When Pb3CdS2Se2 (#160) is calculated with HISS, the cell volume (hexagonal axes) is 623.9 Å³ and the number of formula units Z is 3.
When intermetallic TiRu (#166) is calculated with TPSS, the cell volume V (hexagonal axes, 6 atoms) is 86.37 Å³ and the volume per atom is 14.39 Å³.
When intermetallic Cs2CdPb (#63) is calculated with r2SCAN, the cell volume V (Z = 4) is 767.2 Å³.
We ran SevenNet-0 (machine-learned potential) on indium vanadate-V and found that its cell volume (12 atoms) is 138.8 Å³.
When In3PbBi (P21/m) is calculated with MS0, the unit cell volume (Z = 2) is 282.5 Å³ and the volume per atom is 28.25 Å³.
When Ca2SiO4 (Fd-3m) is calculated with r2SCAN, the volume of the unit cell (Z = 8) is 677.6 Å³.
We ran r2SCAN+rVV10 on tin zirconium titanium oxide (Sn2ZrTiO6) (#160) and found that its volume of the conventional unit cell (hexagonal axes) is 402.8 Å³ and its number of formula units Z is 3.
We ran SOGGA on ruthenium nickel aluminum germanide (Ru2Ni4AlGe5) (#139) and found that its unit cell volume is 300.7 Å³ and its number of formula units Z is 2.
When VS2 (Imma) is calculated with PBE+D3(BJ), the unit cell volume is 344.2 Å³ and the number of formula units Z is 4.
We ran r2SCAN+U on barium nickel fluoride (#36) and found that its cell volume is 349.0 Å³ and its number of formula units Z is 4.
We ran r2SCAN on CuBr2 (C2/m) and found that its volume of the conventional unit cell (Z = 2) is 163.6 Å³ and its volume per atom is 27.27 Å³.
When potassium calcium arsenide (KCaAs) (#129) is calculated with r2SCAN, the unit cell volume is 200.5 Å³ and the number of formula units Z is 2.
When NaCl-type ytterbium arsenide is calculated with RPBE, the unit cell volume is 203.8 Å³ and the number of atoms in the cell is 8.
We ran r2SCAN+rVV10 on cesium thallium bromide (Cs4TlBr5) (#12) and found that its conventional cell volume is 1481 Å³, its number of atoms in the cell is 40 and its volume per atom is 37.02 Å³.
When Al8P7As (Pmm2) is calculated with PBEsol, the unit cell volume is 333.1 Å³ and the number of atoms in the cell is 16.
We ran r2SCAN+U on sodium chromium vanadium oxide (NaCrV4O12) (#2) and found that its cell volume is 202.7 Å³ and its number of formula units Z is 1.
We ran PBEsol+D3(BJ) on rock-salt CaO (Fm-3m) and found that its unit-cell volume (Z = 4) is 105.9 Å³ and its volume per atom is 13.23 Å³.
We ran r2SCAN on zinc-blende cadmium selenide (#216) and found that its unit cell volume is 231.3 Å³ and its number of formula units Z is 4.
We ran r2SCAN on intermetallic NiAl2 (#12) and found that its unit-cell volume (12 atoms) is 159.0 Å³.
When tetragonal strontium hafnate (#140) is calculated with LDA, the volume of the conventional unit cell is 261.4 Å³ and the number of formula units Z is 4.
We ran r2SCAN on calcium lanthanum bismuth oxide (Ca2LaBiO6) (#12) and found that its cell volume is 304.5 Å³, its number of formula units Z is 2 and its volume per atom is 15.22 Å³.
When Au3TaSe4 (P-42m) is calculated with PET-OMat-S (machine-learned potential), the unit cell volume (8 atoms) is 206.5 Å³ and the volume per atom is 25.81 Å³.
When intermetallic ZnAg5 (#123) is calculated with LDA, the unit cell volume (6 atoms) is 93.60 Å³.
When In4Al2As3Bi3 (#156) is calculated with PET-OMat-S (machine-learned potential), the conventional cell volume (12 atoms) is 389.0 Å³ and the volume per atom is 32.42 Å³.